First-principles data

* Cs2ZnSiS4 (Fddd): r²SCAN+rVV10 EFG Vzz (Cs) 8.87 ×10²¹ V/m², asymmetry parameter η of the Cs EFG tensor 0.46, absolute value of the nuclear quadrupole coupling constant of cesium 0.736 MHz, highest-frequency Cs NQR line 0.154 MHz, EFG Vzz (Zn) -1.90 ×10²¹ V/m², asymmetry parameter η of the Zn EFG tensor 0.19
* triclinic ordered K₂Sn₀.₅Si₀.₅S₃ (P1): r²SCAN+rVV10 EFG Vzz (Sn) -13.9 ×10²¹ V/m², asymmetry parameter η of the Sn EFG tensor 0.93, EFG Vzz (Si) -3.54 ×10²¹ V/m², asymmetry parameter η of the Si EFG tensor 0.82
* Ti2NiGa (P4/mmm): DFT (r2SCAN) EFG Vzz (Ti) 0.82 ×10²¹ V/m², asymmetry parameter η of the Ti EFG tensor 0.00, absolute value of the nuclear quadrupole coupling constant of titanium 4.88 MHz, highest-frequency Ti NQR line 1.04 MHz, EFG Vzz (Ni) -4.39 ×10²¹ V/m², asymmetry parameter η of the Ni EFG tensor 0.00
* CaCu4Al8 (I4/mmm): DFT (r2SCAN) EFG Vzz (Ca) 0.06 ×10²¹ V/m², asymmetry parameter η of the Ca EFG tensor 0.00, absolute value of the nuclear quadrupole coupling constant of calcium 0.059 MHz, highest-frequency Ca NQR line 0.013 MHz, EFG Vzz (Cu) -1.97 ×10²¹ V/m², asymmetry parameter η of the Cu EFG tensor 0.65